NiPt₃ (No. 59) by DFT-r2SCAN => Ni 3d orbital occupancy per atom 8.7, DOS-weighted average of E − EF over occupied Ni 3d states -2.04 eV, Pt 5d orbital occupancy per atom 9.0, DOS-weighted average of E − EF over occupied Pt 5d states -3.51 eV
chalcopyrite copper aluminum ditelluride by HSE06+D3 => computed direct gap Eg^dir 2.26 eV, crystal density 5.46 g/cm^3, ΔE vs. competing phases -46 meV per atom [measured: band gap = 2.06 eV (approximate), density = 5.5 g/cm³ (chalcopyrite)]
La₂GeI₂ (No. 164) by r2SCAN+rVV10 => energy of exfoliation 12.4 meV/Å², exfoliation energy per atom 43 meV per atom, E_exf (lower-energy stacking) 12.8 meV/Å²
ordered CuGaSe₁.₅S₀.₅ (No. 5), at 2 GPa by DFT-HSE06 => wavenumber of the lowest-lying optical phonon at the Brillouin zone centre (negative if imaginary) 64.01 cm^-1
MoAg₂Co (No. 63) by PBEsol+DMFT => highest long-lived on-site d-electron moment in the paramagnetic (PM) phase 0.357 Bohr magnetons, highest instantaneous on-site magnetic moment of the d electrons 1.887 Bohr magnetons, mass enhancement factor 1.399
CsCu₃O₂ (No. 164) by DFT-r2SCAN => valence-band separation Ev1 − Ev2 0.00 eV
Rb₂HgSnS₄ (No. 121) by r2SCAN+rVV10 => crystal density 4.74 g/cm^3, ΔE vs. competing phases -4 meV per atom, cohesive energy of the solid 3.15 eV atom⁻¹
CaTaF₇ (calcium heptafluorotantalate) (No. 11) by DFT-r2SCAN => position of the strongest infrared absorption band 493 cm^-1, IR intensity of the most intense mode 456 km/mol, ΣI_IR 2745 km/mol, ωLO,max 669 cm^-1
Al3AsSb2 (P63mc), neutral Al-on-As antisite, 48-atom cell, from the pure elements by MACE-MPA-0 (machine-learned potential) => formation energy E_f 2.11 eV
L12 Cu₃Ag, Cu hopping between interstitial positions, path: the easiest by r2SCAN on a learned potential's paths => migration barrier 0.16 eV
AgInTe₂ (silver indium telluride) (No. 122), Ho substitutional on Ag, in the growth that favours it most by r2SCAN+rVV10 with HSE06 band edges (remark: further charges may be stable) => formation energy in the +2 charge state with the Fermi level at the valence band maximum 0.71 eV, formation energy in the +1 charge state with the Fermi level at the valence band maximum 1.67 eV, formation energy in the 0 charge state with the Fermi level at the valence band maximum 2.65 eV
HfSi(001) (Pnma) on top of NbO₂(101) (I4₁/a) by r2SCAN+rVV10 => minimum atom–atom distance between film and substrate 1.73 Å, interface dipole barrier 0.30 eV
C₈H₂₄As₆BiN₂RbS₁₂ (No. 148) by r2SCAN+rVV10 => shear modulus 11.0 GPa, tensile modulus 27.0 GPa, negative ratio of transverse to axial strain 0.22, crystal density 2.76 g/cm^3, bulk modulus (K) 16.1 GPa, AU 0.49
GdAl3(BO3)4 (R32) by DFT-r2SCAN => shortest B–O distance 1.36 Å, shortest Al–O distance 1.86 Å, shortest Gd–O distance 2.34 Å
C16H16CuN4O8 (P-1) by r2SCAN+rVV10 => average net Bader charge per N atom -1.32 e, average net Bader charge per H atom 0.34 e, average net Bader charge per Cu atom 1.26 e, average net Bader charge per C atom 0.54 e, average net Bader charge per O atom -1.25 e
LiCrHfS₄ (No. 74) by DFT-r2SCAN => antiferromagnetic-to-paramagnetic transition temperature 60 K, T_MFA 100 K, Weiss temperature θW 32 K, width of the magnon spectrum 32 meV, maximum magnon velocity 4.6 km/s, lowest magnon velocity 3.2 km/s